DFT results

compound; symmetry; system; method; remark; result; lab value
Au2SbSn; No. 123; -; optB88-vdW; -; lowest zone-center optical phonon frequency (negative if imaginary) 23.86 cm^-1; -
LaO10Pd4Y3; No. 6; biaxially strained by +2.4% in the (001) plane; r2SCAN; -; "lowest zone-center optical phonon frequency (negative if imaginary) 81.03 cm^-1; direction-averaged optical dielectric constant 6.637; mean long-wavelength refractive index 2.576"; -
AlN3Sc2; No. 164; biaxially strained by +1.6% in the (0001) plane; r2SCAN; -; "lowest zone-center optical phonon frequency (negative if imaginary) 180.9 cm^-1; lattice thermal conductivity at 300 K, averaged over x, y and z 15.16 W/(m K); phonon thermal conductivity perpendicular to the c-axis at 300 K 14.62 W/(m K); κL along the c axis at 300 K 16.25 W/(m K); Tr(κL)/3 at 300 K with zero isotopic mass variance 15.16 W/(m K)"; -
Ag3BiO6Tl2; No. 12; biaxially strained by +1.6% in the (100) plane; r2SCAN; -; lowest zone-center optical phonon frequency (negative if imaginary) 11.24 cm^-1; -
ordered Cs0.5K0.5HI2; No. 97; -; r2SCAN; -; "lowest zone-center optical phonon frequency (negative if imaginary) 18.85 cm^-1; direction-averaged optical dielectric constant 3.158; mean long-wavelength refractive index 1.777; extraordinary minus ordinary refractive index -0.238"; -
Ge2InO7Sc; No. 5; -; r2SCAN; -; "lowest zone-center optical phonon frequency (negative if imaginary) 60.89 cm^-1; direction-averaged optical dielectric constant 3.583; mean long-wavelength refractive index 1.893"; -
silver(I) carbonate; No. 11; applied [001]–[010] shear of +0.75%; PET-OMat-S+D3(BJ) (machine-learned potential); -; lowest zone-center optical phonon frequency (negative if imaginary) 16.93 cm^-1; -
Ga2GdIr2; No. 139; -; r2SCAN; -; lowest zone-center optical phonon frequency (negative if imaginary) 78.87 cm^-1; -
MgSr2Zn; Fm-3m; -; MACE-MPA-0 (machine-learned potential); -; lowest zone-center optical phonon frequency (negative if imaginary) 60.10 cm^-1; -
AsTe2Y3; No. 164; biaxially strained by +1.5% in the (0001) plane; r2SCAN; -; lowest zone-center optical phonon frequency (negative if imaginary) 80.39 cm^-1; -
Sb2Se2Te; No. 160; uniaxial ε_[0001] = -3%, ε⊥ = 0; rVV10; -; lowest zone-center optical phonon frequency (negative if imaginary) 48.28 cm^-1; -
Al4NP2Sb; No. 115; -; MACE-MPA-0 (machine-learned potential); -; lowest zone-center optical phonon frequency (negative if imaginary) 69.09 cm^-1; -
AlCu2LaMg; No. 119; -; HSEsol; -; lowest zone-center optical phonon frequency (negative if imaginary) 106.5 cm^-1; -
ZrSe2; R-3m; on the lattice of ZrS2; r2SCAN+D3(BJ); -; lowest zone-center optical phonon frequency (negative if imaginary) 33.70 cm^-1; -
HP3-silicon disulfide; -; biaxially strained by -0.8% in the (001) plane; r2SCAN; -; "lowest zone-center optical phonon frequency (negative if imaginary) 126.3 cm^-1; lattice thermal conductivity at 300 K, averaged over x, y and z 15.01 W/(m K); phonon thermal conductivity perpendicular to the c-axis at 300 K 13.38 W/(m K); κL along the c axis at 300 K 18.27 W/(m K); Tr(κL)/3 at 300 K with zero isotopic mass variance 15.29 W/(m K)"; -
table salt; -; biaxially strained by +0.8% in the (110) plane; PBEsol; -; "lowest zone-center optical phonon frequency (negative if imaginary) 155.6 cm^-1; direction-averaged optical dielectric constant 2.559; mean long-wavelength refractive index 1.600"; "unstrained NaCl (Fm-3m): electronic permittivity 2.25 (table mostly at 300 K); unstrained NaCl (halite, cubic, Fm-3m): refractive index 1.544 (at 589 nm)"
3R-NbS2; R3m; +3% shear strain between [11-20] and [0001]; GFN1-xTB (tight binding); doubtful: it relaxed to a cell whose proportions differ from the given one's by over 8%; lowest zone-center optical phonon frequency (negative if imaginary) 148.1 cm^-1; -
barium nitride hydride; No. 164; -; vdW-DF2; -; lowest zone-center optical phonon frequency (negative if imaginary) 71.27 cm^-1; -
Ba3SrAg4Se6; Cm; -; r2SCAN; -; lowest zone-center optical phonon frequency (negative if imaginary) 36.12 cm^-1; -
ordered Ge0.75Si0.25; No. 51; biaxially strained by -1.5% in the (010) plane; r2SCAN; doubtful; lowest zone-center optical phonon frequency (negative if imaginary) 75.24 cm^-1; -
CuPtRuTa; No. 47; -; MACE-MPA-0 (machine-learned potential); -; lowest zone-center optical phonon frequency (negative if imaginary) 105.0 cm^-1; -
K2NiF4-type C2S; -; -; rev-vdW-DF2; -; lowest zone-center optical phonon frequency (negative if imaginary) 197.7 cm^-1; -
L12 AgPt3; -; biaxially strained by +0.8% in the (001) plane; EAM (force field); -; lowest zone-center optical phonon frequency (negative if imaginary) 97.73 cm^-1; -
LiO6Sc2Ta; No. 146; biaxially strained by +0.75% in the (0001) plane; HSE06; -; lowest zone-center optical phonon frequency (negative if imaginary) 154.8 cm^-1; -